DFT results

Ga2NP (space group P-4m2) / MACE-MPA-0 (machine-learned potential) / cell volume V (4 atoms) 64.38 Å³ / volume per atom 16.09 Å³
MgZnBeTe3 (space group Cc) / HSEsol / cell volume V 654.7 Å³ / number of atoms in the cell 24
TlCaSbCl6 (space group P312) / PET-OMat-S (machine-learned potential) / cell volume V (9 atoms) 307.0 Å³ / volume per atom 34.11 Å³
Rb2Cd2PoO6 (space group C2/m) / r2SCAN meta-GGA / cell volume V 383.9 Å³ / number of formula units Z 2 / volume per atom 17.45 Å³